First-principles data

compound; space group; system; method; remark; result
MoCrMg2N4; P-3m1, #164; superlattice with a 2 + 2 repeat; r2SCAN-L; -; density of states within about 0.4 eV of the Fermi level 0.098 states/eV per atom
TiOSe; I4/m, #87; -; r2SCAN+rVV10; -; volume 16.2 Å³ per atom
Ti4Cu3Li5O12; C2/m, #12; -; r2SCAN+U; -; "density 4.22 g/cm³; energy above competing phases 0 meV/atom"
PdCu2Ir2; R-3m, #166; -; r2SCAN+rVV10; -; volume 13.3 Å³ per atom
Al2Au2Sr; P4/nmm, #129; -; PBEsol with spin–orbit coupling; -; "root mean square Fermi speed 0.59 ×10⁶ m/s; coupling weighted logarithmic mean phonon energy 8.8 meV; coupling weighted root mean square phonon energy 16 meV; lambda times mean square phonon energy 130 meV²; phonon energy below which half of lambda lies 7.6 meV; highest phonon energy 36 meV"
NbHfMgLiO6; R3, #146; -; r2SCAN meta-GGA; -; volume 11.0 Å³ per atom
TiBO3; C2/c, #15; -; r2SCAN+U; -; "rms displacement along one axis at 298 K (Ti) 0.061 Å; rms displacement along one axis at 298 K (B) 0.067 Å; rms displacement along one axis at 298 K (O) 0.074 Å"
ZrS2/PdSe2 vdW heterojunction; -; -; r2SCAN+rVV10 with HSE06 band edges; -; electron barrier from the lower sheet into the upper -1.19 eV
V3TiN4; Pm-3m, #221; -; r2SCAN meta-GGA; -; "elastic constant (C11) 524 GPa; elastic constant (C12) 160 GPa; elastic constant (C44) 146 GPa"
Ti5Os; Cmmm; (110) surface; r2SCAN meta-GGA; -; surface energy 2.23 J/m²
Ba5P4; Cmce; +3% biaxial strain in the (001) plane; AM05; -; calculated smallest direct gap 1.051 eV
film of Zr(0001) on Sr-terminated SrZrO3(010); -; -; r2SCAN+rVV10; this method failed a lab check: a work of adhesion's change between two substrates; "work of separation 1.57 J/m²; work of adhesion (at most twice the metal's surface energy) 1.57 J/m²; contact angle 101 degrees"